{"formula": "orthorhombic YbPdZn", "sg": "Pnma, No. 62", "case": "(001) slab, 11.7 Å thick film", "xc": "N12", "remark": "doubtful", "density of states N(E) averaged over approximately EF ± 0.2 eV [states/eV per atom]": 0.401}
{"formula": "tetragonal BaAg3Ga", "sg": "I4mm, No. 107", "xc": "DFT-PBEsol", "density of states N(E) averaged over approximately EF ± 0.2 eV [states/eV per atom]": 0.515}